Calculated properties

Hf2SnSiO8 [I-4m2] by PBEsol -> unit cell volume (24 atoms) 283.9 Å³, volume per atom 11.83 Å³
orthorhombic CaVO<sub>3</sub> [Pnma] by HSE06 -> unit cell volume 209.1 Å³, number of formula units Z 4
CsK<sub>3</sub>Au<sub>2</sub>H<sub>6</sub> [P-3m1] by r2SCAN -> unit cell volume 283.0 Å³, number of formula units Z 1
InGaS<sub>3</sub> [Cmc2<sub>1</sub>] by rev-vdW-DF2 -> volume of the conventional unit cell (20 atoms) 452.0 Å³
HfIr<sub>3</sub> [Pm-3m] by r2SCAN -> unit cell volume (Z = 1) 61.25 Å³
TlVO<sub>3</sub> [Pbcm] by r2SCAN -> unit-cell volume 333.2 Å³, number of formula units Z 4, volume per atom 16.66 Å³
Ba<sub>2</sub>SrAlO [P4/mmm] by HSE06 -> unit-cell volume (5 atoms) 155.8 Å³
SrCaPd<sub>4</sub>P<sub>4</sub> [Cmmm] by AM05 -> conventional cell volume 336.1 Å³, number of formula units Z 2, volume per atom 16.80 Å³
As<sub>4</sub>SeS [Pc] by PBEsol -> cell volume V 252.4 Å³, number of formula units Z 2, volume per atom 21.04 Å³
ordered Sn<sub>0.125</sub>Ge<sub>0.75</sub>Si<sub>0.125</sub> [I-4] by r2SCAN -> cell volume V (16 atoms) 380.7 Å³, volume per atom 23.80 Å³
PbV<sub>5</sub>Ge<sub>6</sub> [P3m1] by PBE (remark: doubtful: the cell's symmetry or starting geometry may have kept it from a lower structure) -> cell volume 260.1 Å³, number of formula units Z 1
CuAl [Fd-3m] by LDA -> unit cell volume (16 atoms) 206.9 Å³
Al3AsSe3 [Cm] by r²SCAN+rVV10 -> unit-cell volume 338.4 Å³, number of formula units Z 2
Ag<sub>8</sub>Ru<sub>8</sub>O<sub>27</sub> [P1] by r2SCAN -> unit-cell volume (Z = 1) 504.0 Å³
Sr<sub>2</sub>CdIn<sub>3</sub> [Cm] by r2SCAN -> unit cell volume 354.2 Å³, number of atoms in the cell 12
CaPd<sub>4</sub>Ga<sub>3</sub> [P6<sub>3</sub>/mmc] by r2SCAN -> cell volume V 267.2 Å³, number of formula units Z 2
ScIr3Al2 [P4/mmm] by r2SCAN -> unit cell volume 86.61 Å³, number of atoms in the cell 6, volume per atom 14.44 Å³
LaSbS<sub>2</sub>Br<sub>2</sub> [P2<sub>1</sub>/c] by rVV10 -> unit cell volume 1381 Å³, number of formula units Z 8
antiperovskite Ni<sub>3</sub>CdN by PBE -> unit-cell volume 57.35 Å³, number of atoms in the cell 5
CdMg<sub>2</sub>Sb<sub>2</sub> [P-3m1] by PW91 -> unit cell volume 138.7 Å³, number of formula units Z 1
wurtzite SiGe [P6<sub>3</sub>mc] by PBE+SOC -> cell volume 88.44 Å³, number of formula units Z 2
SrB<sub>2</sub>Te<sub>4</sub> [Cccm] by r2SCAN -> unit cell volume (28 atoms) 809.1 Å³
Zr3AlO [Cmcm] by r2SCAN -> volume of the unit cell 344.8 Å³, number of formula units Z 4
Lu<sub>2</sub>SSe<sub>2</sub> [P-6m2] by PBE -> cell volume V (Z = 1) 141.3 Å³, volume per atom 28.27 Å³